Computed values

When the (0001) surface of InTe (P63/mmc) is calculated with r2SCAN+rVV10, the E$_{vac}$ − E$_{F}$ is 4.06 eV.
When the (010) surface of Ni2AuAgSn4 (C2/m) (10.2 Å film) is calculated with DFT-PBEsol, the calculated band gap is 0.00 eV.
We ran DFT-HSE06 on rhombohedral strontium hexafluorogermanate (SrGeF$_{6}$) (R$\bar{3}$m, no. 166) and found that its a-axis length is 7.170 Å, its unit-cell edge length c is 6.862 Å, its crystallographic density D$_{x}$ is 4.472 g/cm^3 and its mean nearest-neighbour distance is 1.911 Å.
We ran r2SCAN+rVV10 on the (101) monoclinic Mg$_{2}$CdSe$_{3}$ surface (Cc, no. 9) (top layer Mg$_{2}$CdSe$_{3}$, then Mg$_{2}$CdSe$_{3}$) and found that its average surface energy of the two slab faces is 0.58 J/m^2 and its mean direction-averaged surface stress (tensile positive) is 0.2 N/m.
We ran r2SCAN+rVV10 on monoclinic UIBr$_{6}$ (C2/m, no. 12) and found that its μ_U is 1.19 μ_B.
When Gd on Si's site in diamond cubic Si (Fd-3m) is calculated with r2SCAN with HSE06 band edges (remark: 4f levels left out), the (0/−) charge transition level above the VBM is 0.81 eV and the (0/−) charge transition level below the CBM is 0.33 eV.
We ran r2SCAN+U on SrCdMn2F8 (Cmmm) and found that its E above hull is 65 meV/atom and its crystallographic density D$_{x}$ is 4.22 g/cm^3.
When triclinic K$_{4}$ZnO$_{3}$ (P$\bar{1}$, no. 2) is calculated with DFT-r2SCAN, the volume is 19.1 Å3/atom.
When a (310)-oriented Tl2HgSnTe4 surface (I-42m) is calculated with r2SCAN+rVV10, the surface energy is 0.38 J/m^2.
We ran DFT-HSE06 on B on C's site next to interstitial C in 4H-SiC (P63mc) (remark: B_C–C_i(+2) has rearranged away from the named sites) and found that its E$_{b}$ for (B$_{C}$–C$_{i}$)$^{2+}$ formed from B$_{C}^{0}$ + C$_{i}^{2+}$ (> 0 is attractive) is 4.39 eV.
When Pt2CuZn3 (P-3m1) is calculated with DFT-r2SCAN, the ε$_{2}$^inter(0.5 eV) is 153, the ε$_{2}$^inter(0.75 eV) is 65, the ε$_{2}$^inter(1 eV) is 29, the ε$_{2}$^inter(1.25 eV) is 15, the ε$_{2}$^inter(1.5 eV) is 7.5 and the ε$_{2}$^inter(2 eV) is 6.3.
We ran rev-vdW-DF2 on rhombohedral C$_{5}$N$_{4}$ (R3c, no. 161) (P = 1 GPa) (remark: doubtful) and found that its harmonic average of the effective mass of holes over crystal directions is 2.800 m0.
When C10H12F4I2N2O2 (P21/c) is calculated with r2SCAN+rVV10, the volume is 11.4 Å3/atom.
We ran DFT-r2SCAN on orthorhombic MgCrVO$_{4}$ (Imma, no. 74) and found that its crystallographic density D$_{x}$ is 4.34 g/cm^3, its energy relative to competing phases is 3 meV/atom and its cohesive energy is 5.73 eV per atom.
When triclinic YScZrO$_{5}$ (P$\bar{1}$, no. 2) is calculated with DFT-r2SCAN, the crystallographic density D$_{x}$ is 5.01 g/cm^3, the energy relative to competing phases is 48 meV/atom and the cohesive energy is 7.30 eV per atom.
When SnGaZnO$_{x}$ glass (Sn:Ga:Zn = 52:40:8) is calculated with r2SCAN with HSE06's shift (remark: a learned potential made the glass), the refractive index at 633 nm is 2.033.
When cubic CaLaCuAu (F$\bar{4}$3m, no. 216) is calculated with DFT-r2SCAN, the L* value is 75, the a* value is 2, the colour coordinate b* is 6 and the C*$_{ab}$ is 7.
We ran DFT-r2SCAN on rhombohedral Y$_{2}$Ag$_{5}$Zn$_{12}$ (R$\bar{3}$m, no. 166) and found that its avg. Bader charge (Y) is 1.68 e, its avg. Bader charge (Ag) is -0.40 e and its avg. Bader charge (Zn) is -0.11 e.
When Fe(SeO4)F (P-1) (at 600 K) is calculated with r2SCAN+U, the lattice thermal conductivity κ$_{L}$ in the a direction is 1.9 W m-1 K-1, the phonon thermal conductivity along b is 1.8 W m-1 K-1 and the lattice thermal conductivity along the c axis is 2.0 W m-1 K-1.
When rhombohedral PdRhTe$_{6}$ (R$\bar{3}$, no. 148) is calculated with r2SCAN+rVV10, the NN Rh–Te separation is 2.64 Å and the NN Pd–Te separation is 2.70 Å.
When orthorhombic SrZr$_{4}$N$_{6}$ (Cmcm, no. 63) is calculated with DFT-r2SCAN, the electron effective mass m$_{e}$* along the a direction is 0.43 m0, the effective mass of electrons along the crystallographic b axis is 1.4 m0 and the c-axis electron effective mass is 2.0 m0.
We ran r2SCAN+U and HSE06 on rhombohedral NiMnCr$_{2}$O$_{6}$ (R3, no. 146) (remark: signs depend on the cell's orientation) and found that its piezoelectric strain coefficient d$_{11}$ is 1.0 pC/N, its piezoelectric strain coefficient d$_{14}$ is 0.8 pC/N, its piezoelectric strain coefficient d$_{15}$ is 1.3 pC/N, its piezoelectric strain coefficient d$_{22}$ is 0.3 pC/N, its piezoelectric strain coefficient d$_{31}$ is 0.0 pC/N and its piezoelectric strain coefficient d$_{33}$ is 0.2 pC/N.
When orthorhombic Mg$_{2}$Cu$_{5}$Ga$_{4}$ (Fmmm, no. 69) is calculated with DFT-r2SCAN, the unscreened free-electron (Drude) plasma energy is 5.22 eV, the minimum unscreened plasma energy over polarizations is 4.54 eV, the energy of the lowest-lying plasmon is 13.28 eV, the negative of the ratio of the real to the imaginary part of the permittivity at 633 nm is 0.72, the total solar absorptance of an opaque surface is 30 % and the visible transmittance T$_{vis}$ at a film thickness of 10 nm is 20 %.
When cubic ordered Ga$_{0.75}$Al$_{0.25}$N (P$\bar{4}$3m, no. 215) is calculated with r2SCAN shifted to the HSE06 gap, the direct absorption edge (α = 10 μm⁻¹) is 4.51 eV, the α$_{direct}$ at λ = 589 nm is 0.00 per μm and the ideal solar cell efficiency for a 0.5 μm thick absorber with direct absorption only is 0.7 %.